DFT results

N12 gives Mg₂AgInSe₄ in #121 a unit cell volume (16 atoms) of 426.1 Å³ and a volume per atom of 26.63 Å³.
r2SCAN predicts that La₆Co₃Zn in #11 has a cell volume V of 558.2 Å³ and a number of atoms in the cell of 20.
r2SCAN+rVV10 predicts that ScSbSe2Te in R3m has a unit-cell volume (hexagonal axes, Z = 3) of 410.1 Å³.
PBE predicts that Sr2ZrPbO6 in C2/m has a conventional cell volume (20 atoms) of 292.7 Å³.
r2SCAN predicts that Mn₄RhS₈ in #12 has a volume of the conventional unit cell (26 atoms) of 456.0 Å³.
PBEsol predicts that CsKTaBr4I2 in I-4m2 has a unit cell volume (18 atoms) of 629.7 Å³.
MACE-MPA-0 (machine-learned potential) predicts that BaMoO2S in P4/mmm has a volume of the unit cell (Z = 1) of 89.76 Å³.
r2SCAN gives Na₃SmCl₆ in #146 a unit-cell volume (hexagonal axes) of 798.3 Å³, a number of atoms in the cell of 30 and a volume per atom of 26.61 Å³.
PET-OMat-S (machine-learned potential) gives Mg₂Cd₃S₄Se in #119 a unit cell volume of 513.2 Å³ and a number of atoms in the cell of 20.
BEEF-vdW predicts that CaNi₂AlSi in #119 has a unit-cell volume of 162.4 Å³ and a number of formula units Z of 2.
r2SCAN predicts that Ir₂Al₈Si in #12 has a unit cell volume of 336.4 Å³ and a number of atoms in the cell of 22.
PBEsol gives Sc2RhZn in Fm-3m a unit cell volume of 272.4 Å³ and a number of atoms in the cell of 16.
r2SCAN+rVV10 predicts that TlIn(CN2)2 in I-42d has a unit cell volume of 541.1 Å³, a number of formula units Z of 4 and a volume per atom of 16.91 Å³.
rev-vdW-DF2 gives Bi₅Sb₃S₁₂ in #6 a unit cell volume (Z = 1) of 493.8 Å³ and a volume per atom of 24.69 Å³.
PBE predicts that Pb4SSeTe2 in Pmm2 has a unit-cell volume (8 atoms) of 256.4 Å³.
PBE predicts that alpha-PbO2-type tin dioxide in #60 has a unit-cell volume of 148.0 Å³, a number of atoms in the cell of 12 and a volume per atom of 12.33 Å³.